First-principles data

Crystal & Symmetry & Theory & Remark & Result \\
\hline
TiGeO4 & I41/a, No. 88 & DFT (PBEsol) & - & cell volume 225.5 Å³; number of atoms in the cell 24 \\
CaMnFeSi2 & I-4m2, No. 119 & DFT (PBEsol) & - & cell volume 151.7 Å³; number of atoms in the cell 10 \\
CaNiC2 & Amm2, No. 38 & hybrid DFT (HSE06) & - & cell volume 99.67 Å³; number of formula units Z 2 \\
TlBiMnCl6 & P-31c, No. 163 & r2SCAN+U+rVV10 & - & cell volume 542.7 Å³; number of atoms in the cell 18 \\
Fe9(OH)27·5H2O & P1, No. 1 & r2SCAN+U+rVV10 & - & cell volume 610.7 Å³; number of atoms in the cell 78 \\
MoS2 & P-6m2 & HSE06+D3 & - & cell volume 54.84 Å³; number of atoms in the cell 3 \\
La2ReO5 & P4/n & r2SCAN+D3(BJ) & - & cell volume 465.4 Å³; number of atoms in the cell 32 \\
magnesium molybdate & C2/c, No. 15 & HSE06+D3 & - & cell volume (Z = 4) 286.7 Å³ \\
ZrPtNi4 & F-43m, No. 216 & SevenNet-l3i5 (machine-learned potential) & - & cell volume (24 atoms) 313.3 Å³ \\
Y2Zn2Al3 & Cmcm, No. 63 & DFT (r2SCAN) & - & cell volume (28 atoms) 566.7 Å³ \\
V2SiP2S2 & P-6m2, No. 187 & DFT (r2SCAN) & - & cell volume 114.4 Å³; number of atoms in the cell 7 \\
kamiokite (Fe2Mo3O8) & - & r2SCAN+D3 & D3 may have made this false & cell volume 283.4 Å³; number of formula units Z 2 \\
Ge3Sn & P-4m2 & rSCAN & - & cell volume 103.7 Å³; number of atoms in the cell 4 \\
monoclinic yttrium niobate & - & DFT (PBEsol) & - & cell volume (Z = 4) 289.9 Å³ \\
Pd2SnGe & P21/c & DFT (r2SCAN) & - & cell volume (16 atoms) 284.6 Å³ \\
K3YSb2Se6 & C2/m, No. 12 & r2SCAN+rVV10 & - & cell volume 690.0 Å³; number of atoms in the cell 24 \\